DFT results

We ran GFN1-xTB (tight binding) on Si$_{6}$Sn$_{5}$Ge in Cm and found that its unit-cell volume is 630.5 Å³ and its number of atoms in the cell is 24.
We ran MACE-MPA-0 (machine-learned potential) on Cu$_{5}$Ge (copper germanide) in C2/m and found that its unit-cell volume is 150.2 Å³ and its number of atoms in the cell is 12.
When SnPbTeSe in P2$_{1}$/m is calculated with DFT-HSE06, the unit-cell volume is 246.3 Å³ and the number of atoms in the cell is 8.
We ran HSE06+D3 on Al$_{4}$GeSiTe$_{2}$ in I-42m and found that its unit-cell volume is 408.2 Å³ and its number of formula units Z is 2.
When W$_{2}$FeLi$_{4}$SbO$_{12}$ in P1 is calculated with r2SCAN+U, the unit-cell volume is 201.6 Å³ and the number of formula units Z is 1.
When BaGe$_{2}$ (barium germanide) in P-3m1 is calculated with HSE12s, the unit-cell volume (3 atoms) is 83.44 Å³.
We ran DFT-r2SCAN on Cd1 O6 Rb2 S1 Se1 in R-3m and found that its unit-cell volume (hexagonal axes, Z = 6) is 1094 Å³ and its volume per atom is 16.58 Å³.
We ran DFT-r2SCAN on YGa3Al2 in P-3m1 and found that its unit-cell volume is 110.8 Å³ and its number of atoms in the cell is 6.
We ran PBE+D3(BJ) on Zn2PBr in P3m1 and found that its unit-cell volume is 92.83 Å³ and its number of atoms in the cell is 4.
We ran DFT-PBE on PbPtCl$_{6}$ (lead platinum chloride) in R-3m and found that its unit-cell volume (hexagonal axes) is 842.1 Å³ and its number of atoms in the cell is 24.
When ZrTiCo$_{2}$Ge$_{2}$ (zirconium titanium cobalt germanide) in Cm is calculated with DFT-HSE06, the unit-cell volume (12 atoms) is 173.7 Å³.
We ran DFT-r2SCAN on CaSnTe$_{2}$ (calcium tin telluride) in R-3m and found that its unit-cell volume (hexagonal axes) is 395.6 Å³, its number of formula units Z is 3 and its volume per atom is 32.97 Å³.
We ran MACE-MPA-0 (machine-learned potential) on ZnGeSi2O7 in C2 and found that its unit-cell volume is 236.0 Å³ and its number of formula units Z is 2.
When Cs$_{2}$S$_{2}$O$_{3}$·H$_{2}$O in C2/m is calculated with r2SCAN+rVV10, the unit-cell volume (Z = 4) is 706.0 Å³.
When fcc Pt is calculated with CHGNet 0.3.0 (machine-learned potential), the unit-cell volume is 62.87 Å³ and the number of atoms in the cell is 4.
We ran DFT (LDA) on the Zr-Au-Zn compound Zr$_{2}$AuZn in P4/mmm and found that its unit-cell volume (Z = 1) is 71.55 Å³.
When β-Sn$_{3}$N$_{4}$ in P6$_{3}$/m is calculated with DFT-r2SCAN, the unit-cell volume is 233.1 Å³ and the number of atoms in the cell is 14.
We ran SevenNet-l3i5+D3(BJ) (machine-learned potential) on Ca8BiAs3O2 in Amm2 and found that its unit-cell volume (28 atoms) is 650.9 Å³.
We ran DFT-r2SCAN on GaPd$_{2}$U in No. 62 and found that its unit-cell volume is 301.0 Å³ and its number of formula units Z is 4.
When Li2PbGeS3Se in Cm is calculated with PET-OMat-S (machine-learned potential), the unit-cell volume (16 atoms) is 355.4 Å³.
We ran DFT-r2SCAN on GaScIn$_{2}$N$_{4}$ (gallium scandium indium nitride) in I-4m2 and found that its unit-cell volume is 186.5 Å³ and its number of formula units Z is 2.
We ran r2SCAN-L on Pt2B in P63/mmc and found that its unit-cell volume is 78.66 Å³, its number of formula units Z is 2 and its volume per atom is 13.11 Å³.
We ran PET-MAD-S 1.6 (machine-learned potential) on the La-Pd-Zn-Sn compound La$_{2}$Pd$_{2}$ZnSn in Pmc2$_{1}$ and found that its unit-cell volume (12 atoms) is 279.0 Å³.
When α-AlAsO$_{4}$ is calculated with r2SCAN+rVV10, the unit-cell volume is 239.8 Å³, the number of formula units Z is 3 and the volume per atom is 13.32 Å³.
When TaWCo6 in P-6m2 is calculated with EAM (force field), the unit-cell volume (Z = 1) is 97.32 Å³.
When the Mg-Pt compound MgPt$_{5}$ in Cmmm is calculated with DFT-PBEsol, the unit-cell volume (Z = 2) is 179.6 Å³.
When AlCu$_{2}$BSe$_{4}$ in I-4 is calculated with HSEsol, the unit-cell volume (Z = 2) is 301.3 Å³.
We ran DFT-r2SCAN on WMoCrC$_{3}$ (tungsten molybdenum chromium carbide) in Amm2 and found that its unit-cell volume is 116.5 Å³ and its number of atoms in the cell is 12.
When CuSrGe$_{2}$O$_{6}$ in C2/c is calculated with r2SCAN+rVV10, the unit-cell volume is 496.4 Å³ and the number of atoms in the cell is 40.
When Sc$_{2}$InN$_{3}$ (scandium indium nitride) in C2/m is calculated with DFT (LDA), the unit-cell volume (24 atoms) is 273.3 Å³ and the volume per atom is 11.39 Å³.
We ran DFT-PBE on Al$_{8}$P$_{2}$Bi$_{3}$Sb$_{3}$ in P3m1 and found that its unit-cell volume is 459.3 Å³ and its number of formula units Z is 1.
We ran DFT-HSE06 on the Nb-Ni-Ga compound NbNi$_{2}$Ga in Immm and found that its unit-cell volume (Z = 2) is 104.2 Å³.